HSE06 with spin-orbit coupling predicts that AgBiO2 (space group Pca21, no. 29) has a bandgap calculated using HSE06 with SOC of 1.82 eV, a VBM spin splitting (HSE06) of 3 meV, a coefficient of the k-linear term in the valence-band-edge spin splitting calculated with HSE06 of 0.02 eV Å, a relative weight of the Rashba component in the HSE06 valence-band-edge spin texture of 0.00 %, a HSE06 spin splitting at the conduction band minimum of 105 meV and a linear-in-k spin-splitting parameter of the conduction band edge from HSE06 of 0.91 eV Å.